DFT results

r2SCAN+DMFT at 600 K with a fixed double counting predicts that Hf3TiC4 (space group Pm-3m) has a proportion of states on the magnetic ions at the poorer edge of the DMFT band gap, defined as 0 if the gap is absent or set by a broad band of 0.00 % and an electronic heat capacity coefficient by DMFT of 2.216 mJ/(mol K²).
PBEsol+DMFT at 600 K with a fixed double counting predicts that trigonal Sn2TlV9 (space group P-3c1) (double counting: fixed, bands: pbesol, kelvin: 600) has a proportion of states on the magnetic ions at the poorer edge of the DMFT band gap, defined as 0 if the gap is absent or set by a broad band of 0.00 % and an electronic heat capacity coefficient by DMFT of 76 mJ/(mol K²).
PBEsol+DMFT at 600 K with a fixed double counting predicts that trigonal C2Ti3Zr (space group P-3m1) has a proportion of states on the magnetic ions at the poorer edge of the DMFT band gap, defined as 0 if the gap is absent or set by a broad band of 0.00 % and an electronic heat capacity coefficient by DMFT of 10.50 mJ/(mol K²).
PBEsol+DMFT at 600 K with a fixed double counting predicts that tetragonal Ge2MoTi2 (space group P4/mbm) has a proportion of states on the magnetic ions at the poorer edge of the DMFT band gap, defined as 0 if the gap is absent or set by a broad band of 0.00 % and an electronic heat capacity coefficient by DMFT of 4.65 mJ/(mol K²).
r2SCAN+DMFT at 600 K gives monoclinic Bi5Ir2O12 (space group C2/m) a proportion of states on the magnetic ions at the poorer edge of the DMFT band gap, defined as 0 if the gap is absent or set by a broad band of 0.00 % and an electronic heat capacity coefficient by DMFT of 12.9 mJ/(mol K²).
PBEsol+DMFT at 600 K with a fixed double counting gives monoclinic CTiZr (space group C2/m) a proportion of states on the magnetic ions at the poorer edge of the DMFT band gap, defined as 0 if the gap is absent or set by a broad band of 0.00 % and an electronic heat capacity coefficient by DMFT of 5.07 mJ/(mol K²).
PBEsol+DMFT at 600 K with a fixed double counting gives cubic Al2Co3CuTi2 (space group Pn-3m) (double counting: fixed, bands: pbesol, kelvin: 600) a proportion of states on the magnetic ions at the poorer edge of the DMFT band gap, defined as 0 if the gap is absent or set by a broad band of 0.00 % and an electronic heat capacity coefficient by DMFT of 30.4 mJ/(mol K²).
r2SCAN+DMFT at 600 K with a fixed double counting gives Ti2Ge (space group I4/mcm) (double counting: fixed, bands: r2scan, kelvin: 600) a proportion of states on the magnetic ions at the poorer edge of the DMFT band gap, defined as 0 if the gap is absent or set by a broad band of 0.00 % and an electronic heat capacity coefficient by DMFT of 3.57 mJ/(mol K²).
PBEsol+DMFT at 600 K with a fixed double counting gives monoclinic NTi4Zr (space group C2/c) a proportion of states on the magnetic ions at the poorer edge of the DMFT band gap, defined as 0 if the gap is absent or set by a broad band of 0.00 % and an electronic heat capacity coefficient by DMFT of 11.52 mJ/(mol K²).
r2SCAN+DMFT at 600 K with a fixed double counting predicts that orthorhombic B3CoNi2 (space group Cmcm) (double counting: fixed, bands: r2scan, kelvin: 600) has a proportion of states on the magnetic ions at the poorer edge of the DMFT band gap, defined as 0 if the gap is absent or set by a broad band of 0.00 % and an electronic heat capacity coefficient by DMFT of 6.6 mJ/(mol K²).
r2SCAN+DMFT at 600 K with a fixed double counting predicts that monoclinic GaLaNi (space group P2_1/c) has a proportion of states on the magnetic ions at the poorer edge of the DMFT band gap, defined as 0 if the gap is absent or set by a broad band of 0.00 % and an electronic heat capacity coefficient by DMFT of 3.78 mJ/(mol K²).
Measurements on BCo (Pnma) find a Sommerfeld coefficient of 0.66 mJ/(mol K²). r2SCAN+DMFT at 600 K with a fixed double counting gives orthorhombic BCo (space group Cmcm) (double counting: fixed, bands: r2scan, kelvin: 600) a proportion of states on the magnetic ions at the poorer edge of the DMFT band gap, defined as 0 if the gap is absent or set by a broad band of 0.00 % and an electronic heat capacity coefficient by DMFT of 1.8 mJ/(mol K²).
r2SCAN+DMFT at 600 K with a fixed double counting gives tetragonal CCrMnTi (space group P4/mmm) (double counting: fixed, bands: r2scan, kelvin: 600) a proportion of states on the magnetic ions at the poorer edge of the DMFT band gap, defined as 0 if the gap is absent or set by a broad band of 0.00 % and an electronic heat capacity coefficient by DMFT of 18.0 mJ/(mol K²).
PBEsol+DMFT at 600 K with a fixed double counting gives orthorhombic B2NbNi (space group Pnma) a proportion of states on the magnetic ions at the poorer edge of the DMFT band gap, defined as 0 if the gap is absent or set by a broad band of 0.00 % and an electronic heat capacity coefficient by DMFT of 2.72 mJ/(mol K²).
r2SCAN+DMFT at 600 K with a fixed double counting predicts that orthorhombic Ge4Ni3Sc2 (space group Cmce) has a proportion of states on the magnetic ions at the poorer edge of the DMFT band gap, defined as 0 if the gap is absent or set by a broad band of 0.00 % and an electronic heat capacity coefficient by DMFT of 10.71 mJ/(mol K²).
r2SCAN+DMFT at 600 K with a fixed double counting gives VTe (space group P4/nmm) a proportion of states on the magnetic ions at the poorer edge of the DMFT band gap, defined as 0 if the gap is absent or set by a broad band of 0.00 % and an electronic heat capacity coefficient by DMFT of 10.4 mJ/(mol K²).
r2SCAN+DMFT at 600 K with a fixed double counting gives tetragonal Be4CoNi3 (space group I4/mmm) a proportion of states on the magnetic ions at the poorer edge of the DMFT band gap, defined as 0 if the gap is absent or set by a broad band of 0.00 % and an electronic heat capacity coefficient by DMFT of 4.0 mJ/(mol K²).
r2SCAN+DMFT at 600 K with a fixed double counting predicts that orthorhombic HfNiSi (space group Pnma) (double counting: fixed, bands: r2scan, kelvin: 600) has a proportion of states on the magnetic ions at the poorer edge of the DMFT band gap, defined as 0 if the gap is absent or set by a broad band of 0.00 % and an electronic heat capacity coefficient by DMFT of 0.9 mJ/(mol K²).
r2SCAN+DMFT at 600 K with a fixed double counting predicts that tetragonal Co3H5Ti2V (space group P4/nmm) (double counting: fixed, bands: r2scan, kelvin: 600) has a proportion of states on the magnetic ions at the poorer edge of the DMFT band gap, defined as 0 if the gap is absent or set by a broad band of 0.00 % and an electronic heat capacity coefficient by DMFT of 86 mJ/(mol K²).
r2SCAN+DMFT at 600 K with a fixed double counting gives Y12FeCo4Pb (space group Immm) (double counting: fixed, bands: r2scan, kelvin: 600) a proportion of states on the magnetic ions at the poorer edge of the DMFT band gap, defined as 0 if the gap is absent or set by a broad band of 0.00 % and an electronic heat capacity coefficient by DMFT of 16 mJ/(mol K²).
r2SCAN+DMFT at 600 K with a fixed double counting predicts that monoclinic C6NbZr5 (space group C2/m) has a proportion of states on the magnetic ions at the poorer edge of the DMFT band gap, defined as 0 if the gap is absent or set by a broad band of 0.00 % and an electronic heat capacity coefficient by DMFT of 5.56 mJ/(mol K²).
PBEsol+DMFT at 600 K with a fixed double counting gives ZrTi3Mn4Fe4 (space group P-4m2) (double counting: fixed, bands: pbesol, kelvin: 600) a proportion of states on the magnetic ions at the poorer edge of the DMFT band gap, defined as 0 if the gap is absent or set by a broad band of 0.00 % and an electronic heat capacity coefficient by DMFT of 103 mJ/(mol K²).
PBEsol+DMFT at 600 K with a fixed double counting predicts that orthorhombic CuNi4Si3Sr (space group Cmcm) (double counting: fixed, bands: pbesol, kelvin: 600) has a proportion of states on the magnetic ions at the poorer edge of the DMFT band gap, defined as 0 if the gap is absent or set by a broad band of 0.00 % and an electronic heat capacity coefficient by DMFT of 10.8 mJ/(mol K²).
r2SCAN+DMFT at 600 K with a fixed double counting gives tetragonal BaNi2Zn9 (space group I4_1/amd) a proportion of states on the magnetic ions at the poorer edge of the DMFT band gap, defined as 0 if the gap is absent or set by a broad band of 0.00 % and an electronic heat capacity coefficient by DMFT of 17 mJ/(mol K²).
r2SCAN+DMFT at 600 K with a fixed double counting gives Co3Al3Si4 (space group Im-3m) a proportion of states on the magnetic ions at the poorer edge of the DMFT band gap, defined as 0 if the gap is absent or set by a broad band of 0.00 % and an electronic heat capacity coefficient by DMFT of 6.5 mJ/(mol K²).
r2SCAN+DMFT at 600 K with a fixed double counting predicts that tetragonal Co2N3Ti3 (space group I4/mmm) (double counting: fixed, bands: r2scan, kelvin: 600) has a proportion of states on the magnetic ions at the poorer edge of the DMFT band gap, defined as 0 if the gap is absent or set by a broad band of 0.00 % and an electronic heat capacity coefficient by DMFT of 118.4 mJ/(mol K²).
PBEsol+DMFT at 600 K with a fixed double counting gives tetragonal Co2FeNiP4Sr2 (space group P-4m2) (double counting: fixed, bands: pbesol, kelvin: 600) a proportion of states on the magnetic ions at the poorer edge of the DMFT band gap, defined as 0 if the gap is absent or set by a broad band of 0.00 % and an electronic heat capacity coefficient by DMFT of 48 mJ/(mol K²).
r2SCAN+DMFT at 600 K with a fixed double counting predicts that Ti5Ga3 (space group I4/mcm) has a proportion of states on the magnetic ions at the poorer edge of the DMFT band gap, defined as 0 if the gap is absent or set by a broad band of 0.00 % and an electronic heat capacity coefficient by DMFT of 29.76 mJ/(mol K²).
PBEsol+DMFT at 600 K with a fixed double counting predicts that Ni2Cu3 (space group R-3m) (double counting: fixed, bands: pbesol, kelvin: 600) has a proportion of states on the magnetic ions at the poorer edge of the DMFT band gap, defined as 0 if the gap is absent or set by a broad band of 0.00 % and an electronic heat capacity coefficient by DMFT of 23.5 mJ/(mol K²).
PBEsol+DMFT at 600 K with a fixed double counting predicts that TmCoIn5 (space group P4/mmm) (remark: 4f levels left out) has a proportion of states on the magnetic ions at the poorer edge of the DMFT band gap, defined as 0 if the gap is absent or set by a broad band of 0.00 % and an electronic heat capacity coefficient by DMFT of 6.79 mJ/(mol K²).
r2SCAN+DMFT at 600 K with a fixed double counting gives FeNiSb4 (space group P21/c) (double counting: fixed, bands: r2scan, kelvin: 600) a proportion of states on the magnetic ions at the poorer edge of the DMFT band gap, defined as 0 if the gap is absent or set by a broad band of 0.00 % and an electronic heat capacity coefficient by DMFT of 3.30 mJ/(mol K²).
r2SCAN+DMFT at 600 K with a fixed double counting predicts that VCoAs (space group Pnma) (double counting: fixed, bands: r2scan, kelvin: 600) has a proportion of states on the magnetic ions at the poorer edge of the DMFT band gap, defined as 0 if the gap is absent or set by a broad band of 0.00 % and an electronic heat capacity coefficient by DMFT of 14.7 mJ/(mol K²).